tetragonal chromium cobalt nickel sulfide Cr2Co5NiS8 (I-4m2) by r2SCAN -> cell volume V 529.0 Å³, number of formula units Z 2, volume per atom 16.53 Å³
GeAsTe (P3m1) by r2SCAN -> cell volume (6 atoms) 161.9 Å³, volume per atom 26.99 Å³
trigonal Ge7C (P3m1) by PBE -> volume of the unit cell 337.5 Å³, number of atoms in the cell 16
orthorhombic K3BrI2 (Imm2) by r2SCAN -> unit cell volume 694.6 Å³, number of atoms in the cell 12, volume per atom 57.89 Å³
LaMgGa3 (Cmcm) by r2SCAN -> unit cell volume 450.6 Å³, number of atoms in the cell 20
cubic In4AsP3 (P-43m) by PET-OMAD-S (machine-learned potential) -> unit cell volume (8 atoms) 208.7 Å³
FeCSe3 (R-3c) by PBEsol -> unit cell volume (hexagonal axes, Z = 6) 480.9 Å³, volume per atom 16.03 Å³
BBi (Cmme) by r2SCAN+rVV10 -> unit cell volume 310.9 Å³, number of formula units Z 8
half-Heusler NbFeSb by r2SCAN -> volume of the conventional unit cell 207.8 Å³, number of atoms in the cell 12
orthorhombic scandium aluminum nitride ScAlN2 (Cmmm) by optPBE-vdW -> conventional cell volume 210.0 Å³, number of atoms in the cell 16
BaPd2Pt (R-3m) by r2SCAN -> volume of the conventional unit cell (hexagonal axes) 735.5 Å³, number of atoms in the cell 36, volume per atom 20.43 Å³
orthorhombic LiScSTe (Pmm2) by PBEsol -> unit cell volume (4 atoms) 86.72 Å³
BeP2 (C2/c) by r2SCAN+rVV10 -> volume of the unit cell 754.6 Å³, number of atoms in the cell 48
orthorhombic nickel antimonide Ni5Sb (Cmmm) by r2SCAN -> conventional cell volume 141.8 Å³, number of atoms in the cell 12, volume per atom 11.82 Å³
NaCl-type GaAs by r2SCAN -> unit cell volume 151.5 Å³, number of atoms in the cell 8
rock salt ZrC by CHGNet 0.3.0 (machine-learned potential) -> unit cell volume (8 atoms) 105.2 Å³